Calculated properties

Compound & Space group & Functional & Result \\
\hline
BiNpTe & P4/nmm, #129 & r2SCAN+rVV10 & formation energy relative to the convex hull 0.0 meV/atom; cohesive energy (E$_{coh}$) 4.35 eV atom⁻¹; Sommerfeld constant without mass enhancement 0.54 mJ/(mol K²); volumetric mass density 10.37 g/cc; energy of formation including the spin-orbit interaction -0.947 eV atom⁻¹ \\
LaRuGeSi & P2$_{1}$/m, #11 & r2SCAN & formation energy relative to the convex hull 0.0 meV/atom; cohesive energy (E$_{coh}$) 5.60 eV atom⁻¹; density of states at the Fermi level 0.38 per eV per atom; Sommerfeld constant without mass enhancement 3.64 mJ/(mol K²); volumetric mass density 7.18 g/cc \\
La$_{6}$Mg$_{2}$ON & Fm-3m, #225 & r2SCAN+rVV10 & formation energy relative to the convex hull 0.0 meV/atom; cohesive energy (E$_{coh}$) 4.71 eV atom⁻¹; density of states at the Fermi level 0.78 per eV per atom; Sommerfeld constant without mass enhancement 18.3 mJ/(mol K²); volumetric mass density 5.61 g/cc \\
Zr$_{4}$ZnC$_{2}$S & P-6m2, #187 & r2SCAN & formation energy relative to the convex hull 60 meV/atom; cohesive energy (E$_{coh}$) 6.37 eV atom⁻¹; density of states at the Fermi level 0.56 per eV per atom; Sommerfeld constant without mass enhancement 10.48 mJ/(mol K²); volumetric mass density 6.18 g/cc \\
Ca$_{3}$Ir$_{2}$C & C2/c, #15 & r2SCAN & formation energy relative to the convex hull 0.0 meV/atom; cohesive energy (E$_{coh}$) 5.10 eV atom⁻¹; density of states at the Fermi level 0.53 per eV per atom; Sommerfeld constant without mass enhancement 7.56 mJ/(mol K²); volumetric mass density 6.70 g/cc; energy of formation including the spin-orbit interaction -0.407 eV atom⁻¹ \\
Ca$_{2}$FeAlAsO$_{3}$ & P4/nmm, #129 & r2SCAN & formation energy relative to the convex hull 0.0 meV/atom; cohesive energy (E$_{coh}$) 5.44 eV atom⁻¹; density of states at the Fermi level 0.09 per eV per atom; Sommerfeld constant without mass enhancement 1.76 mJ/(mol K²); volumetric mass density 4.44 g/cc \\
Y2Pt3AgAl4 & P-4m2 & r2SCAN & formation energy relative to the convex hull 45 meV/atom; cohesive energy (E$_{coh}$) 5.26 eV atom⁻¹; density of states at the Fermi level 0.57 per eV per atom; Sommerfeld constant without mass enhancement 13.4 mJ/(mol K²); volumetric mass density 8.72 g/cc; energy of formation including the spin-orbit interaction -1.005 eV atom⁻¹ \\
SrAu$_{3}$ & Pnma, #62 & r2SCAN & formation energy relative to the convex hull 29 meV/atom; cohesive energy (E$_{coh}$) 3.62 eV atom⁻¹; density of states at the Fermi level 0.26 per eV per atom; Sommerfeld constant without mass enhancement 2.48 mJ/(mol K²); volumetric mass density 12.25 g/cc; energy of formation including the spin-orbit interaction -0.605 eV atom⁻¹ \\
WNi$_{2}$Ir & Pmmn, #59 & r2SCAN & formation energy relative to the convex hull 66 meV/atom; cohesive energy (E$_{coh}$) 6.25 eV atom⁻¹; density of states at the Fermi level 0.75 per eV per atom; Sommerfeld constant without mass enhancement 7.08 mJ/(mol K²); volumetric mass density 16.18 g/cc; energy of formation including the spin-orbit interaction -0.147 eV atom⁻¹ \\
Zr$_{3}$NbIn$_{2}$ & Cmmm, #65 & r2SCAN & formation energy relative to the convex hull 28 meV/atom; cohesive energy (E$_{coh}$) 5.01 eV atom⁻¹; density of states at the Fermi level 0.61 per eV per atom; Sommerfeld constant without mass enhancement 8.64 mJ/(mol K²); volumetric mass density 7.66 g/cc \\
LaZnAl & Imm2 & r2SCAN & formation energy relative to the convex hull 3 meV/atom; cohesive energy (E$_{coh}$) 3.48 eV atom⁻¹; density of states at the Fermi level 0.33 per eV per atom; Sommerfeld constant without mass enhancement 2.34 mJ/(mol K²); volumetric mass density 5.57 g/cc \\
Y2SnC & R-3m & r2SCAN & formation energy relative to the convex hull 73 meV/atom; cohesive energy (E$_{coh}$) 5.44 eV atom⁻¹; density of states at the Fermi level 0.27 per eV per atom; Sommerfeld constant without mass enhancement 2.52 mJ/(mol K²); volumetric mass density 5.70 g/cc; energy of formation including the spin-orbit interaction -0.662 eV atom⁻¹ \\